Simulation summary

monoclinic Hg2ZnS3 (Cc) was studied in r²SCAN+rVV10, where its cell volume (Z = 4) equals 558.0 Å³.
Within DFT-HSE06, cubic ZnSnF6 (Pn-3) is found to have a cell volume of 479.4 Å³, a number of formula units Z of 4 and a volume per atom of 14.98 Å³.
Within PET-OMAD-S (machine-learned potential), tetragonal TaNb2Mo2Rh (I4mm) is found to have a cell volume (Z = 4) of 387.1 Å³.
monoclinic AlGaO3 (Cm) was studied in PBE+D4, where its cell volume equals 274.7 Å³ and its number of atoms in the cell equals 20.
Within DFT-HSE06, Ba2ZnTeO6 (Fm-3m) is found to have a cell volume (Z = 4) of 539.6 Å³.
cubic NaPF6 (Fm-3m) was studied in MACE-MPA-0 (machine-learned potential), where its cell volume equals 494.4 Å³ and its number of atoms in the cell equals 32.
orthorhombic GaVO4 (Cmcm) was studied in N12, where its cell volume (24 atoms) equals 273.8 Å³.
Within DFT (LDA), monoclinic WMo2STe3Se2 (Cm) is found to have a cell volume of 392.1 Å³ and a number of atoms in the cell of 18.
rhombohedral ScGaO3 (R-3c) was studied in DFT-HSE06, where its cell volume (hexagonal axes) equals 308.5 Å³, its number of atoms in the cell equals 30 and its volume per atom equals 10.28 Å³.
trigonal IrZn4C3 (P-3m1) was studied in DFT-r2SCAN, where its cell volume (Z = 2) equals 213.8 Å³ and its volume per atom equals 13.36 Å³.
TaCo5 (Cmmm) was studied in SevenNet-l3i5 (machine-learned potential), where its cell volume equals 140.9 Å³ and its number of atoms in the cell equals 12.
Within EAM (force field), Ta5Mo (P-3m1) is found to have a cell volume (6 atoms) of 105.2 Å³.